Computed values

With r2SCAN+rVV10, we obtain for CsYZnCl6 (P312) a band centre from the valence band top (filled shells, Cl 3p) of -1.10 eV.
Calculations on a hydrogen–fluorine defect pair (H_i–F_O) in cubic Sc2O3 (Ia-3) with HSE06 yield a binding energy (positive if they attract) (Fermi level at the host's own trapped hole's level) of -0.17 eV, a binding energy (positive if they attract) (Fermi level at mid-gap) of -0.17 eV, a binding energy (positive if they attract) (Fermi level at the conduction band's bottom) of -0.04 eV and a binding energy (positive if they attract) (between neutral defects) of 3.52 eV.
Calculations on CaAu4Si2 (Cmmm) with r2SCAN yield a field gradient Vzz (Ca) of -1.06 ×10²¹ V/m², a field gradient's asymmetry (Ca) of 0.63, a quadrupole coupling size (Ca) of 1.05 MHz, a highest NQR line (Ca) of 0.215 MHz and a field gradient's asymmetry (Si) of 0.05.
With r2SCAN+rVV10, we obtain for UYRb2Se4 (P2/m) a sizes of spin moments (with spin-orbit coupling, U) of 2.53 μB and a net spin moment (with spin-orbit coupling) of 2.89 μB per formula unit.
Calculations on CrPdRb2S4 (Fddd) with r2SCAN+rVV10 shifted to the HSE06 gap yield a theoretical onset above band gap of 0.24 eV, an onset of direct absorption at 10 per μm of 1.93 eV, a direct absorption at 589 nm of 10 per μm and an efficiency of an ideal solar cell 0.5 μm thick by direct absorption of 26.6 %.
Calculations on MnW2TaB4 (Pmm2) with r2SCAN yield a log moment slope with log volume of 1.73 and a hydrostatic bulk modulus of 298 GPa.
With r2SCAN, we obtain for Cu2YLaO4 (P-3m1) a volume of 16.7 Å³ per atom.
Calculations on Co2TaSc (P4/mmm) with r2SCAN yield a shear modulus of 81.0 GPa, a Young's modulus of 206 GPa, a Poisson ratio of 0.27, a density of 9.47 g/cm³, a hydrostatic bulk modulus of 148 GPa and a universal anisotropy index of 0.05.
Calculations on Si2HCl5 (P21/c) (+3.6% uniaxial strain along [001]) with rVV10 (remark: doubtful) yield a mean electron mass of 1.95 electron masses.
With r2SCAN + spin-orbit coupling, we obtain for NiP (Pbca) (remark: The undoped crystal's own electrons and holes change the coefficient by 10 μV/K or more up to 10²¹ per cm³ at 300 K, up to 10²¹ at 600 K and up to 10²¹ at 900 K, and the second set's often at heavier doping and lower temperature too. Those values, of which some even have their sign reversed, hang on the overlap, and on giving electrons and holes the same relaxation time. r2SCAN can close a real gap. HSE06 gives these bands no gap) a undoped Seebeck coefficient (300 K) of -4 μV/K, a undoped Seebeck coefficient (600 K) of -9 μV/K and a undoped Seebeck coefficient (900 K) of -12 μV/K.
Calculations on tetragonal MgF2 (100) covered by orthorhombic NdRhO3 (100) with r2SCAN+rVV10 yield a work of separation of 1.58 J/m², a shortest distance across of 1.98 Å and an interface dipole of -1.30 eV.
With PET-MAD-S 1.6 (machine-learned potential), we obtain for TaWB (Cmcm) a bulk modulus of 238 GPa.
With r2SCAN + spin-orbit coupling, we obtain for hole carriers in Ta2BiO6F (Imma) a Seebeck coefficient at 300 K (doping 1e+18 per cm³) of 764 μV/K, a Seebeck coefficient at 300 K (doping 1e+19 per cm³) of 566 μV/K, a Seebeck coefficient at 300 K (doping 1e+20 per cm³) of 369 μV/K and a Seebeck coefficient at 300 K (doping 1e+21 per cm³) of 177 μV/K.
Calculations on ZnMg31O32 (Pm-3m) with r2SCAN (remark: without LO-TO splitting) yield a top optical phonon of 631 cm⁻¹.
With HSE06, we obtain for NH4Zr2P3O12 (R3c) a theoretical least direct gap of 6.33 eV and a theoretical band gap with spin-orbit coupling of 6.31 eV.
Calculations on BiMgSrF (P4/nmm) with r2SCAN + spin-orbit coupling (remark: The undoped crystal's own electrons and holes change the coefficient by 10 μV/K or more up to 10¹⁸ per cm³ at 900 K, and the second set's often at heavier doping and lower temperature too. Those values hang on the gap, and on giving electrons and holes the same relaxation time. r2SCAN usually makes a gap too narrow. HSE06 gives these bands a gap of 0.78 eV) yield a undoped carriers of each sign (600 K) of 2.3e+16 per cm³ and a undoped carriers of each sign (900 K) of 5.8e+17 per cm³.
With r2SCAN, we obtain for the (110) surface of Ba3Pt4Bi4 (Immm) a surface energy of 0.55 J/m².
With r2SCAN, we obtain for ZnRu5Sc2Si2 (P4/mbm) a field gradient Vzz (Sc) of -2.25 ×10²¹ V/m², a field gradient's asymmetry (Sc) of 0.52, a quadrupole coupling size (Sc) of 12.0 MHz, a highest NQR line (Sc) of 2.50 MHz, a field gradient Vzz (Zn) of 1.11 ×10²¹ V/m² and a field gradient's asymmetry (Zn) of 0.00.
With r2SCAN, we obtain for Au2Cu3Pt2 (C2/m) a mean Bader charge (Pt) of -0.33 e, a mean Bader charge (Cu) of 0.34 e and a mean Bader charge (Au) of -0.18 e.
Calculations on CuNiSr2Sb2 (P-6m2) with PBEsol + spin-orbit coupling yield a plasma energy of 3.1 eV, a root mean square Fermi speed of 0.46 ×10⁶ m/s, a states of both spins at Fermi level of 0.45 per eV per atom, an electron phonon coupling lambda of 0.20, a transport electron phonon coupling of 0.21 and a phonon energy below which half of the transport coupling lies of 12 meV.
Calculations on MnAlO4H (Pm) with r2SCAN+rVV10 yield a shear modulus of 151 GPa and a Young's modulus of 364 GPa.
Calculations on SnAu2BaSe3S (P1) with r2SCAN + spin-orbit coupling yield a valence spin splitting of 25 meV, a valence spin splitting coefficient α of 0.31 eV Å, a conduction spin splitting of 5 meV and a conduction spin splitting coefficient α of 0.22 eV Å.
Calculations on Al3Sc (111) on top of Nb-terminated NbB2 (0001) (aluminium diboride structure) with r2SCAN+rVV10 (remark: this method failed its lab check) yield a work of separation of 3.98 J/m², a work of adhesion (at most twice the metal's surface energy) of 3.00 J/m² and a contact angle of 0 degrees.
Calculations on Sb on Se's site in GaSe (C2/m) (site 4i at 0.34 0 0.32) with r2SCAN+rVV10 with HSE06 band edges (remark: further charges may be stable) yield an emission width at 300 K (electron capture at charge 0) of 0.30 eV.